Computed values

r²SCAN run on HfCo2Ga (Pm-3m) (remark: another spin order may be lower) finished: magnetic moment = 1.31 μB/formula unit
r²SCAN run on Mg3TaO3F5 (#25) finished: magnetic moment = 0.00 μB/formula unit
GGA-PBE run on Nb3Mo2N6 (P-6m2) finished: magnetic moment = 0.00 μB/formula unit
r²SCAN+U run on Li3Co2TaO6 (#70) finished: magnetic moment = 0.00 μB/formula unit
r²SCAN run on AlSi3 (#160) finished: magnetic moment = 0.00 μB/formula unit
vdW-DF3-opt2 run on Ba3Pt3Al2 (#189) finished: magnetic moment = 0.00 μB/formula unit
r²SCAN run on melilite-type La2Be2GeO7 finished: magnetic moment = 0.00 μB/formula unit
AM05 run on CrNbCN (#123) finished: magnetic moment = 0.00 μB/formula unit
r²SCAN+rVV10 run on Sr2FeO3Br (#129) finished: magnetic moment = 0.00 μB/formula unit
HSE run on NbGaSi (#63) finished: magnetic moment = 0.00 μB/formula unit
r²SCAN run on BaAgSeF (#129) finished: magnetic moment = 0.00 μB/formula unit
PBEsol+SOC run on AgMnSi (#129) (remark: another spin order may be lower) finished: magnetic moment = 2.04 μB/formula unit
GGA-PBEsol run on ScMnRuGe2 (#119) (remark: another spin order may be lower) finished: magnetic moment = 2.78 μB/formula unit
r²SCAN run on Li2H2SeS (#26) finished: magnetic moment = 0.00 μB/formula unit
r²SCAN run on Fe2ZnGa4Ge (#58) finished: magnetic moment = 0.00 μB/formula unit
r²SCANh run on Cs2NbOCl5 (#107) finished: magnetic moment = 0.00 μB/formula unit